Crystal  Symmetry  Method  Fermi-level density of states [per eV per atom]
ZrY3Sb4  P2/c, #13  r2SCAN+rVV10  0.30
Sr2Au3Ga4Bi  P-4m2  r²SCAN  0.32
HfTi3Sb2  I4mm  r²SCAN  0.67
Co2MgLa6  C2/m, #12  r²SCAN  0.83
Hf3Rh4As4  Pm  r²SCAN  0.68
Ir5VTi6  Cmmm, #65  r²SCAN  0.45
Au2CuLa2  C2/m, #12  r²SCAN  0.76
Zn4La  Cmcm, #63  r²SCAN  0.52
CuPdTe3  P21/m  r2SCAN+rVV10  0.40
Ir6HfY5  Cmmm, #65  r²SCAN  0.34
CoFe3B4  Pm, #6  r²SCAN  0.41
Al6Ru5Co  Immm, #71  r²SCAN  0.79
RuScY  P-62m, #189  r²SCAN  0.24
Cr2Mo6V3  C2/m, #12  r²SCAN  0.58
SnAl2Mg5  I4/mcm, #140  r²SCAN  0.45
IrRu2Zr3  P4/mmm, #123  r²SCAN  0.43
La5Pd  Cmmm  r²SCAN  1.23
HgBa5  C2/m, #12  r²SCAN  0.96
ZnCa2SrN  P4/mmm, #123  r2SCAN+rVV10  0.071
Ir5Nb4Hf  P4/mmm, #123  r²SCAN  0.74
NiUGe  Pnma, #62  r²SCAN  0.67
Al3AuNb12  Pmmm, #47  r²SCAN  1.37
Al14GaGe  Amm2, #38  r²SCAN  0.37
Sr5Pd2Au2  Cmce  r²SCAN  0.48